C13H10FNO (space group P-1, No. 2)
functional: r²SCAN+rVV10
electron effective mass: 7.70 electron masses

chalcopyrite CuGaS2, +1.5% [100] uniaxial strain
functional: PBEsol
electron effective mass: 0.13 electron masses
experiment: unstrained CuGaS2 (I-42d): electron mass 0.13 m_e (phase-shift-difference)

gallium vanadium oxide GaVO4 (space group Cmcm, No. 63)
functional: r2SCAN
remark: doubtful
electron effective mass: 3.26 electron masses

O8Si2SnZr (space group I-4, No. 82), 1:1 superlattice
functional: PBEsol
electron effective mass: 0.47 electron masses

AsRb3S4 (space group I-43m, No. 217)
functional: r²SCAN+rVV10
electron effective mass: 0.90 electron masses

RbCuRuCl6 (space group C2)
functional: r²SCAN+rVV10
electron effective mass: 18.00 electron masses

BiO2Sr2Te3Y (space group Cm, No. 8)
functional: r²SCAN+rVV10
electron effective mass: 0.71 electron masses

scandium aluminum oxide ScAlO3 (space group Pm-3m, No. 221)
functional: PBEsol
electron effective mass: 0.59 electron masses

calcium cerium hafnium nitride Ca2CeHfN4 (space group P2/m, No. 10)
functional: r2SCAN
electron effective mass: 0.59 electron masses

Cs3F2I (space group Immm, No. 71)
functional: r²SCAN+rVV10
electron effective mass: 0.42 electron masses

potassium barium mercury chloride K2BaHgCl6 (space group R3, No. 146)
functional: r²SCAN+rVV10
electron effective mass: 1.20 electron masses

In2S2Se3 (space group Cm, No. 8)
functional: r2SCAN
remark: doubtful
electron effective mass: 0.26 electron masses